platinum gallium antimonide (PtGaSb) (#216); r2SCAN; R at λ = 450 nm 56 %; R at λ = 550 nm 50 %; R at λ = 633 nm 44 %; R at λ = 650 nm 43 %
Ca2NiZn3Ga4 (P-4m2); r2SCAN; R at λ = 450 nm 53 %; R at λ = 550 nm 58 %; R at λ = 633 nm 68 %; R at λ = 650 nm 68 %
Ag-Sn compound Ag3Sn (#221); r2SCAN; R at λ = 450 nm 63 %; R at λ = 550 nm 61 %; R at λ = 633 nm 80 %; R at λ = 650 nm 82 %
Hf-Pd-In compound Hf3Pd4In2 (#164); r2SCAN; R at λ = 450 nm 42 %; R at λ = 550 nm 44 %; R at λ = 633 nm 50 %; R at λ = 650 nm 51 %
Ba-In compound Ba3In11 (#71); r2SCAN; R at λ = 450 nm 66 %; R at λ = 550 nm 63 %; R at λ = 633 nm 63 %; R at λ = 650 nm 63 %
lanthanum iridium telluride (La2Ir2Te) (#194); r²SCAN+rVV10; R at λ = 450 nm 50 %; R at λ = 550 nm 46 %; R at λ = 633 nm 48 %; R at λ = 650 nm 47 %
Ca-Ag-Ga compound Ca2AgGa5 (#63); r2SCAN; R at λ = 450 nm 62 %; R at λ = 550 nm 59 %; R at λ = 633 nm 62 %; R at λ = 650 nm 62 %
Pt-Cu-Au compound PtCuAu3 (#15); r2SCAN; R at λ = 450 nm 52 %; R at λ = 550 nm 59 %; R at λ = 633 nm 62 %; R at λ = 650 nm 63 %
MgIn2Sn2 (P4/mbm); r2SCAN; R at λ = 450 nm 80 %; R at λ = 550 nm 79 %; R at λ = 633 nm 79 %; R at λ = 650 nm 79 %
MgAg3Zn8 (P3m1); r2SCAN; R at λ = 450 nm 74 %; R at λ = 550 nm 71 %; R at λ = 633 nm 68 %; R at λ = 650 nm 68 %
Ag2GaSnTe4 (Fmm2); r²SCAN+rVV10; R at λ = 450 nm 30 %; R at λ = 550 nm 27 %; R at λ = 633 nm 25 %; R at λ = 650 nm 25 %
barium gold phosphide (Ba3Au3P2) (#63); r²SCAN+rVV10; R at λ = 450 nm 39 %; R at λ = 550 nm 44 %; R at λ = 633 nm 42 %; R at λ = 650 nm 41 %
SrRh2SiAs (#107); r2SCAN; R at λ = 450 nm 44 %; R at λ = 550 nm 45 %; R at λ = 633 nm 50 %; R at λ = 650 nm 51 %
YNi3ZnB (P6/mmm); r2SCAN; R at λ = 450 nm 40 %; R at λ = 550 nm 52 %; R at λ = 633 nm 61 %; R at λ = 650 nm 61 %
Y3RhPt2GaSn2 (#38); r2SCAN; R at λ = 450 nm 47 %; R at λ = 550 nm 50 %; R at λ = 633 nm 46 %; R at λ = 650 nm 46 %
Zr4C2SbSe (#187); r2SCAN; R at λ = 450 nm 41 %; R at λ = 550 nm 50 %; R at λ = 633 nm 52 %; R at λ = 650 nm 52 %